Calculated properties

1. N in place of Si at the interface of CoSi2(110) on Si(110), 1.59×10¹⁴ per cm²: HSE06 (remark: another sort of site lies lower; a lone dopant may differ; an idealized interface; the same calculation in r2SCAN failed its lab check) n-type Schottky barrier Φ$_{Bn}$ 0.54 eV, barrier height for hole injection from the contact 0.61 eV
2. Ti2MoAu [Ama2]: PET-OMAD-S (machine-learned potential) formation energy from the elements -0.27 eV per atom
3. β1-Cu$_{3}$Al, Ti$_{Al}$ defect, 1 in every 8 substituted: r2SCAN+SOC density of states within about 0.4 eV of the Fermi energy 0.369 states/eV per atom
4. ZrSe2S [P21/m]: r2SCAN+rVV10 44 component of the elastic stiffness tensor in Voigt notation 20.2 GPa, 55 component of the elastic stiffness tensor in Voigt notation 14.7 GPa, 66 component of the elastic stiffness tensor in Voigt notation 32.4 GPa, 15 component of the elastic stiffness tensor in Voigt notation -2.4 GPa, 25 component of the elastic stiffness tensor in Voigt notation -0.3 GPa, 35 component of the elastic stiffness tensor in Voigt notation 1.3 GPa
5. CuPd$_{2}$O$_{5}$ [C2/c]: r2SCAN+U NN Cu–O separation 1.80 Å, NN Pd–O separation 1.94 Å
6. RbMn$_{4}$(PO$_{4}$)$_{3}$ [Pnnm]: HSE06 theoretical smallest direct gap 4.85 eV
7. V$_{3}$Co$_{20}$B$_{6}$ [Fm$\bar{3}$m], double counting: fixed, bands: r2scan, kelvin: 600: r2SCAN+DMFT at 600 K with a fixed double counting change in resistivity ρ on lowering the assumed scattering rate from Γ to Γ/10 43 %, κ$_{el}$ (DMFT, PM phase, T = 600 K) 14.0 W/(m·K)
8. Bi$_{2}$FePdO$_{6}$ [P2$_{1}$/c]: r2SCAN+U average Bi Bader charge 1.98 e, average Fe Bader charge 1.88 e, average Pd Bader charge 1.21 e, average O Bader charge -1.18 e
9. CaPtInGa [Cmc2$_{1}$]: r2SCAN D(E$_{F}$) with spin-orbit interaction 0.40 per eV per atom
10. LaCuGa2Al [I-4m2]: r2SCAN modulus of rigidity 54.8 GPa, elastic modulus (E) 136 GPa, Poisson's ratio 0.24, ρ 6.40 g/cc, bulk modulus 87.8 GPa, A^U 0.15
11. Pd$_{3}$AuSb [C2/c]: r2SCAN NN Pd–Sb separation 2.70 Å, NN Pd–Au separation 2.75 Å
12. BaNiF$_{4}$ [Cmc2$_{1}$]: r2SCAN+U and HSE06 (remark: signs depend on the cell's orientation) e$_{15}$ 0.00 C/m2, e$_{24}$ 0.59 C/m2, e$_{31}$ -0.03 C/m2, e$_{32}$ -0.20 C/m2, e$_{33}$ -0.58 C/m2